Computed values

LiAg2Ge (lithium silver germanide) (space group Fm-3m) / PBEsol / magnetic moment per formula unit 0.00 μB
RbBa3Pt8 intermetallic (space group R3m) / r²SCAN / magnetic moment per formula unit 0.00 μB
Mn3Ru3AsP2 (space group P-6) / PBEsol (remark: another spin order may be lower) / magnetic moment per formula unit 11.36 μB
SrAgSi (strontium silver silicide) (space group P-6m2) / r²SCAN / magnetic moment per formula unit 0.00 μB
CdNi4O8 (cadmium nickel oxide) (space group R-3m) / r²SCAN / magnetic moment per formula unit 0.00 μB
H4MnO2BrCl (space group Cm) / r²SCAN (remark: not the ground state) / magnetic moment per formula unit 5.00 μB
Li3O (space group Pmmn) / r²SCAN / magnetic moment per formula unit 0.00 μB
SrMgI4 (strontium magnesium iodide) (space group Pnma) / r²SCAN+rVV10 / magnetic moment per formula unit 0.00 μB
TaOI3 (space group C2/m) / r²SCAN+rVV10 / magnetic moment per formula unit 0.00 μB
PbBiO2I (space group C2/m) / r²SCAN+rVV10 / magnetic moment per formula unit 0.00 μB
RbVOF4 (space group Pnma) / r²SCAN / magnetic moment per formula unit 0.00 μB
MnFeAl2 (space group P4/mmm) / PBEsol (remark: other calculations of this phase find no net moment) / magnetic moment per formula unit 2.51 μB